r2SCAN+rVV10 run on Sn₅Ge₅₀Sb₁₀Te₃₅ glass (at.%) (remark: a learned potential made the glass) finished: harmonic heat capacity at 100 K = 0.189 J g⁻¹ K⁻¹, harmonic heat capacity at 150 K = 0.218 J g⁻¹ K⁻¹, harmonic heat capacity at 200 K = 0.231 J g⁻¹ K⁻¹, harmonic heat capacity at 250 K = 0.238 J g⁻¹ K⁻¹, harmonic heat capacity at 300 K = 0.242 J g⁻¹ K⁻¹, harmonic heat capacity at 400 K = 0.246 J g⁻¹ K⁻¹
r2SCAN meta-GGA run on LiPd₂Ag₂ (P6₃/mmc) finished: calculated density = 9.42 g/cm^3, ΔE vs. competing phases = 39 meV atom⁻¹, atomization energy per atom = 3.29 eV per atom, DOS at E_F = 0.35 per eV per atom
r2SCAN with HSE06 band edges run on Ca5Ga6O14 (Cmc21), Ga vacancy, site 8b at 0.24 0.1 0.27 finished: acceptor ionization energy (1-/0) = 1.77 eV, E_c − ε(1-/0) = 3.13 eV, ε(2-/1-) − E_v = 2.38 eV, E_c − ε(2-/1-) = 2.53 eV, ε(3-/2-) − E_v = 2.42 eV, E_c − ε(3-/2-) = 2.49 eV
MACE-MPA-0 (machine-learned potential) run on TaVRu₂ (P4/mmm), on the lattice of ZrVRu2 finished: lowest zone-center optical phonon frequency (negative if imaginary) = -65.11 cm⁻¹
HSE06 hybrid DFT run on CsCl-type SrTe, at 3 GPa finished: average volume per atom = 31.4 Å³ per atom
r2SCAN meta-GGA run on ScTaC₂ (Pmmn), -3% uniaxial strain along [100], other dimensions held finished: mean nearest-neighbor separation = 2.201 Å, min. Sc–1NN distance = 2.266 Å, distance from Sc to its farthest first-shell neighbor = 2.316 Å
r2SCAN meta-GGA run on Cu₆AlSi (P4/mmm) finished: calculated E_g = 0.00 eV
r2SCAN meta-GGA run on Sc2CuIn (P4/mmm) finished: electric field gradient V_zz at Sc = 0.49 ×10²¹ V/m², Sc-site field-gradient asymmetry parameter = 0.00, magnitude of e²qQ/h at the Sc site = 2.61 MHz, highest nuclear quadrupole resonance frequency of scandium = 0.560 MHz, electric field gradient V_zz at Cu = 2.08 ×10²¹ V/m², Cu-site field-gradient asymmetry parameter = 0.00
PET-MAD-S 1.6 (machine-learned potential) run on chalcopyrite AgAlS2 (I-42d) finished: lattice thermal conductivity at 300 K, averaged over x, y and z = 1.321 W/(m·K), 300 K lattice thermal conductivity (LTC) transverse to the c axis = 1.400 W/(m·K), c-axis lattice thermal conductivity at 300 K = 1.163 W/(m·K), isotropic average of the lattice thermal conductivity tensor at 300 K in the absence of isotopic disorder = 1.326 W/(m·K)
r2SCAN+rVV10 run on Sr₂RhBiN (P4/mmm) finished: Drude plasma frequency = 3.72 eV, v_F,rms = 4.89 ×10⁵ m/s, interconnect figure of merit ρλ = 20.5 ×10⁻¹⁶ Ω m², minimum unscreened plasma frequency = 2.75 eV, largest intraband plasma frequency = 5.13 eV, electrical resistivity times electron mean free path (ρ·λ) for transport along the best axis = 11.8 ×10⁻¹⁶ Ω m²
r2SCAN+U run on olivine Mn₂GeO₄ finished: G-modulus = 47 GPa, E = 124 GPa
r2SCAN meta-GGA run on Ba₄RuIr₂O₁₀ (Cmc2₁) finished: formation energy = -2.05 eV per atom
HSE06 + SOC run on Sb₂OSeS (C2/m), free holes finished: Seebeck coefficient S at T = 600 K and doping concentration 1e+18 cm⁻³ = 690 uV/K, Seebeck coefficient S at T = 600 K and doping concentration 1e+19 cm⁻³ = 491 uV/K, Seebeck coefficient S at T = 600 K and doping concentration 1e+20 cm⁻³ = 294 uV/K, Seebeck coefficient S at T = 600 K and doping concentration 1e+21 cm⁻³ = 109 uV/K
PBEsol+DMFT run on Mn₂GeCl₆ (C2/m), on the lattice of Mn2GeBr6 finished: largest paramagnetic-state d-shell local moment at long times = 4.886 Bohr magnetons, largest instantaneous d-shell moment m_inst = 4.897 Bohr magnetons
r2SCAN+rVV10 run on C6H5Cl3KNO5Ru (P-1) finished: average Bader charge of K = 0.87 e, average Bader charge of Ru = 1.54 e, average Bader charge of C = 0.52 e, average Bader charge of O = -1.00 e, average Bader charge of N = 0.20 e, average Bader charge of H = 0.21 e
r2SCAN+rVV10 run on Ag₂SnTe₃(101) (Imm2), 2 Ag termination above Sn finished: vacuum work function = 4.72 eV
r2SCAN meta-GGA run on MgZrAu₂Zn₂ (P-3m1) finished: average Bader charge of Mg = 1.60 e, average Bader charge of Zr = 1.58 e, average Bader charge of Au = -1.60 e, average Bader charge of Zn = 0.01 e
r2SCAN with HSE06 band edges run on YCuSe₂ (P2/m), Y on the Cu site, in the growth that favours it most (remark: further charges may be stable) finished: defect formation energy at the valence band maximum (q = +2) = 1.32 eV, defect formation energy at the valence band maximum (q = +1) = 2.75 eV
r2SCAN meta-GGA run on SrPdSe (I4₁md), on the lattice of SrPdTe finished: mean nearest-neighbor separation = 2.885 Å, average of the 3 shortest interatomic distances from the Se site = 2.652 Å
r2SCAN meta-GGA run on La₂RhIrGe₄ (Amm2) finished: average Bader charge of La = 1.58 e, average Bader charge of Rh = -0.93 e, average Bader charge of Ir = -1.26 e, average Bader charge of Ge = -0.24 e
r2SCAN+rVV10 run on Cs₂P₂Se₆ (Immm), at 300 K finished: κ_L along a in a single 100 nm grain = 0.77 W/(m·K), lattice contribution to the thermal conductivity along b within one grain of size 100 nm = 0.31 W/(m·K), intragrain lattice thermal conductivity along c for a grain size of 100 nm = 0.48 W/(m·K)
PET-OMat-S (machine-learned potential) run on Ir₂Si (I4/mmm), on the lattice of Pt2Si finished: lowest zone-center optical phonon frequency (negative if imaginary) = 92.97 cm⁻¹
HSE06+BSE run on vacancy-ordered double perovskite Cs2ZrBr6 (Fm-3m) finished: ground-state direct-exciton binding energy = 1.720 eV, E_opt (first bright exciton) = 2.752 eV
PBEsol+DMFT run on Hf₄FeP (P4/mcc), C-for-P substitution, 1 in 4 finished: largest paramagnetic-state d-shell local moment at long times = 0.241 Bohr magnetons, largest instantaneous d-shell moment m_inst = 1.730 Bohr magnetons
r2SCAN meta-GGA run on Fe₂CoPt (P4/mmm) finished: Fe 3d partial density of states at the Fermi level per eV per Fe atom = 0.56, Co 3d partial density of states at the Fermi level per eV per Co atom = 0.20, Pt 5d partial density of states at the Fermi level per eV per Pt atom = 0.19
r2SCAN shifted to the HSE06 gap run on RuSiP₃O₁₁ (R-3c) finished: calculated offset of the absorption onset above the band gap = 0.05 eV, direct absorption onset at α = 10 μm⁻¹ = 5.41 eV, direct-transition absorption coefficient α(589 nm) = 0.00 per μm, maximum theoretical PV efficiency for a 0.5-micrometer-thick absorber (direct absorption only) = 5.5 %
PBE0 run on monoclinic ZrO2 (P21/c), Ti on Zr's site finished: ε(0/1+) − E_v = 0.78 eV, acceptor ionization energy (1-/0) = 4.09 eV, ε(2-/1-) − E_v = 5.51 eV
r2SCAN+rVV10 run on Pm-3m SrTiO3(110) on R-3m KLaO2(10-14) finished: work of separation per unit area = 0.535 J/m2, shortest film–substrate distance = 2.37 Å, dipole-induced potential shift at the interface = 0.957 eV
r2SCAN meta-GGA run on Ba₃LaZn₄ (P4/mmm) finished: real part of the dielectric function at 633 nm = -6.3, optical dielectric constant (imaginary part, 633 nm) = 15
r2SCAN meta-GGA run on ScIrH6 (R-3m) finished: calculated E_g (direct) = 1.76 eV
r2SCAN, of the electrons alone, at long wavelengths run on Zn₃Ru₈Te₁₉ (Pmn2₁) finished: index of refraction = 3.946, double refraction = 0.336
r2SCAN+rVV10 run on dicobalt silicide (100)/Ca₃SiO(110) (remark: this method failed a lab check: work of separation) finished: work of separation per unit area = 2.30 J/m2